{"compound": "AgZn2AlSe4", "space_group": "I-42m", "method": "DFT-HSE06", "highest vibration at Γ, without the longitudinal shift, in HSE06 [cm⁻¹]": 362, "strength of the strongest infrared line in HSE06 [km/mol per formula unit]": 595, "strength per volume of all the infrared lines in HSE06 [km/mol per Å³]": 9.10, "share of the strongest infrared line in the strength of all, in HSE06 [%]": 34, "frequency of the strongest infrared line in HSE06 [cm⁻¹]": 351}
{"compound": "K3TbF6", "space_group": "P21/c", "method": "DFT-HSE06", "highest vibration at Γ, without the longitudinal shift, in HSE06 [cm⁻¹]": 464, "scattering efficiency of the strongest Raman line above 50 cm⁻¹ in HSE06 [10⁻⁹ per cm and steradian]": 4.7, "scattering efficiency of all the Raman lines above 50 cm⁻¹, longitudinal ones aside, in HSE06 [10⁻⁹ per cm and steradian]": 21.7, "share of the strongest Raman line in the spectrum's area, in HSE06 [%]": 22}